First-principles data

| compound | space group | case | method | remark | result |
|---|---|---|---|---|---|
| TiO5S | Pnma | vacant O site, site 4a at 0 0 0 | r²SCAN with HSE06 band edges | further charges may be stable; The perfect crystal gains by a distortion that a defect or a carrier set off in another calculation, so it is probably unstable at 0 K, and these numbers are for the undistorted form | 0–0 transition energy for hole capture starting from charge state +1 2.61 eV; E_rel (h⁺ capture at q = +1) 1.08 eV; average phonon energy ⟨ħω⟩ for hole trapping at a defect of charge +1 109 meV; lower limit of the Huang-Rhys parameter for hole capture at q = +1 9.8; classical barrier for nonradiative hole capture in charge state +1 0.55 eV; vertical emission energy for radiative hole capture by the +1 state 1.54 eV |
| La2GaAl2Ge | P-6m2 | - | LAK | - | density of states within about 0.2 eV of the Fermi energy 0.381 states/eV per atom |
| CdHg4S2Se3 | Cm | - | PET-MAD-S 1.6 (machine-learned potential) | - | GH 13.48 GPa; Hill-averaged Young's modulus 37.09 GPa; highest Gamma-point phonon wavenumber of the calculated cell 264.1 cm-1; E_mix (ref. Cd5S2Se3 and Hg5S2Se3, both Cm) -4.048 meV per atom; ν (Hill average) 0.375; vL (polycrystal) 3.068 km/s |
| AlGaAs2(110) covered by VZn3 | - | - | r²SCAN with HSE06 band edges | this method failed its lab check | Schottky barrier height for electrons 1.05 eV; Schottky barrier height for holes 0.69 eV |
| Zn4RhNiLa2 | Amm2 | - | r²SCAN | metallic, and in good metals electrons carry most of the heat | K/G 2.94; compressional wave velocity 3.90 km/s; vt 1.88 km/s; vm 2.12 km/s; Debye temperature 236 K; minimum lattice thermal conductivity κ_min 0.60 W/m·K |
| 4H-SiC | - | As dopant on a Si site neighboring a Sc dopant on a Si site | r²SCAN | - | (0/1+) CTL above the VBM -0.04 eV |
| MnSbF4 | I41/amd | - | r²SCAN+U | - | hull distance 373 meV per atom; calculated density 4.40 g/cc; formation enthalpy with spin-orbit coupling -2.208 eV/atom |
| RhKO2 | Fd-3m | - | PBEsol | - | static relative permittivity 10.8 |
| MgSrBaP2 | Cmc21 | - | r²SCAN+rVV10 | - | average vibrational frequency of the barium atoms 82 cm-1; average vibrational frequency of the strontium atoms 121 cm-1; average vibrational frequency of the magnesium atoms 237 cm-1; average vibrational frequency of the phosphorus atoms 218 cm-1 |
| Ac6MgGe2S14 | P3 | - | r²SCAN+rVV10 | - | computed direct gap Eg^dir 2.67 eV; computed fundamental gap including spin–orbit effects 2.47 eV |
| Al4Co3 | I4/mmm | +1.5% biaxial strain in the (001) plane | PBEsol+SOC | - | density of states within about 0.2 eV of the Fermi energy 0.685 states/eV per atom; largest local magnetic moment (spin contribution) 0.972 μ_B; largest orbital moment magnitude on any atom 0.047 μ_B |
| ZnV3O7 | Pnma | - | r²SCAN+U | - | magnetization M 0.27 μ_B/atom |